Computed values

Formula  Case  Theory  Remark  Transition level above valence band (0/-1) [eV]  Transition level below conduction band (0/-1) [eV]
amorphous GeO2  interstitial F, mean over sites  HSE06  this method failed its lab check; a learned potential made the glass  1.82  3.41